Computed values

r2SCAN meta-GGA predicts that ScCoRuSi2 (I-4m2) has a ΔE_hull of 26 meV/atom, an atomisation energy per atom of 5.65 eV per atom, a N(EF) of 0.37 per eV per atom, a γ_band of 4.40 mJ/(mol K²) and a density of 5.94 g cm⁻³.
r2SCAN meta-GGA predicts that ordered AgIn0.25Ga0.75 (Imm2) has a ΔE_hull of 120 meV/atom, an atomisation energy per atom of 2.71 eV per atom, a N(EF) of 0.33 per eV per atom, a γ_band of 1.56 mJ/(mol K²) and a density of 8.40 g cm⁻³.
PBEsol+DMFT predicts that VSeS (R-3m) has a Sommerfeld coefficient γ of 9.882 mJ/(mol K²).
PBEsol+DMFT predicts that V4CrFe intermetallic (P4/mmm) (-1% equibiaxial strain in (001)) has a Sommerfeld coefficient γ of 11.730 mJ/(mol K²).
PBEsol+DMFT gives a slab cut parallel to the (10-10) plane of WRu5 intermetallic (thickness ≈ 8 Å, indexed as {11-20} in the underlying hexagonal cell) a Sommerfeld coefficient γ of 24.870 mJ/(mol K²).
r2SCAN meta-GGA gives Ta4NbRu3 (P4/mmm) a ΔE_hull of 8 meV/atom, an atomisation energy per atom of 7.52 eV per atom, a N(EF) of 0.52 per eV per atom, a γ_band of 9.84 mJ/(mol K²), a density of 14.41 g cm⁻³ and a formation energy per atom including spin-orbit coupling of -0.383 eV per atom.
r2SCAN meta-GGA gives CaRhSn3 (I4mm) a ΔE_hull of 76 meV/atom, an atomisation energy per atom of 3.96 eV per atom, a N(EF) of 0.36 per eV per atom, a γ_band of 4.25 mJ/(mol K²), a density of 6.65 g cm⁻³ and a formation energy per atom including spin-orbit coupling of -0.497 eV per atom.
r2SCAN meta-GGA predicts that ZrCu2Zn9 intermetallic (P6/mmm) has a ΔE_hull of 65 meV/atom, an atomisation energy per atom of 2.36 eV per atom, a N(EF) of 0.26 per eV per atom, a γ_band of 7.4 mJ/(mol K²) and a density of 7.79 g cm⁻³.
r2SCAN meta-GGA predicts that Ho2Cu2In (P4/mbm) has a ΔE_hull of 0.0 meV/atom, a N(EF) of 0.75 per eV per atom, a γ_band of 8.90 mJ/(mol K²) and a density of 9.27 g cm⁻³.
As measured, MgAl2O4 (spinel, Fd-3m) has a standard entropy of 19.3 cal/(mol K) (298 K). r2SCAN meta-GGA predicts that MgAl2O4 (Cmcm) has a S_vib(50 K) of 1.4 J/(mol K), a S_vib(100 K) of 9.8 J/(mol K), a S_vib(200 K) of 44.1 J/(mol K), a S_vib(298 K) of 84.0 J/(mol K), a S_vib(600 K) of 181.3 J/(mol K) and a S_vib(1000 K) of 264.6 J/(mol K).
r2SCAN meta-GGA predicts that zirconium osmium silicide (Zr2OsSi2) (P4/mbm) has a ΔE_hull of 12 meV/atom, an atomisation energy per atom of 6.69 eV per atom, a N(EF) of 0.30 per eV per atom, a γ_band of 3.55 mJ/(mol K²), a density of 8.55 g cm⁻³ and a formation energy per atom including spin-orbit coupling of -0.923 eV per atom.
r2SCAN+rVV10 gives Nd3AgSiSe7 (P63) a CV at 50 K of 115 J/(mol K), a CV at 100 K of 210 J/(mol K), a CV at 200 K of 266 J/(mol K), a CV at 298 K of 283 J/(mol K), a CV at 600 K of 295 J/(mol K) and a CV at 1000 K of 298 J/(mol K).
PBEsol+DMFT gives MoFe2ScN (P4/mmm) (on the lattice of MoFe2GaN) a Sommerfeld coefficient γ of 33.255 mJ/(mol K²).
PBEsol+DMFT gives MoSiN2 (P3m1) a Sommerfeld coefficient γ of 1.228 mJ/(mol K²).
r2SCAN meta-GGA gives LiCaAs (Pnma) a CV at 50 K of 15.6 J/(mol K), a CV at 100 K of 39.3 J/(mol K), a CV at 200 K of 60.3 J/(mol K), a CV at 298 K of 67.5 J/(mol K), a CV at 600 K of 72.9 J/(mol K) and a CV at 1000 K of 74.1 J/(mol K).
PBEsol+DMFT gives the (100) surface plane of nickel tin selenide (Ni6SnSe2) (I4mm) (slab thickness = 5.5 Å) a Sommerfeld coefficient γ of 25.947 mJ/(mol K²).